DFT results

With DFT-HSE06, we obtain for SrCuF$_{5}$ in C2/c an ion-clamped dielectric constant of 2.60, an index of refraction of 1.61, a birefringence of 0.111, an optical reflectivity at photon energies below E$_{g}$ of 0.055 and an optical polarizability of 8.88 Å³ per formula unit. With DFT-r2SCAN, we obtain for Cd$_{4}$ZnS$_{5}$ in R3m an ion-clamped dielectric constant of 5.51, a min ω$_{opt}$(Γ) of 30 cm-1, a maximum phonon frequency ω$_{max}$ at Γ (with NAC) of 330 cm-1 and an average frequency ω$_{avg}$ of the polar lattice vibrations of 229 cm-1. Calculations on copper selenate in P2$_{1}$/m with DFT-HSE06 yield an ion-clamped dielectric constant of 3.40, an index of refraction of 1.84, a birefringence of 0.053, an optical reflectivity at photon energies below E$_{g}$ of 0.088 and an optical polarizability of 7.76 Å³ per formula unit. Calculations on xenotime yttrium phosphate with DFT-HSE06 yield an ion-clamped dielectric constant of 3.01, an index of refraction of 1.74, a birefringence of 0.097, an optical reflectivity at photon energies below E$_{g}$ of 0.072 and an optical polarizability of 6.88 Å³ per formula unit. In the lab, it shows a refractive index of 1.72 and a size of the birefringence of 0.095 (xenotime, at 589 nm).